compound  space group  functional  mean linear thermal expansion coefficient at 300 K [10⁻⁶/K]  mean Grüneisen parameter at 300 K  heat capacity at constant pressure at 300 K [J/(mol K)]  entropy at 298.15 K [J/(mol K)]
B2 ScRu  Pm-3m  PET-OMAD-S (machine-learned potential)  8.994  1.555  47.28  62.12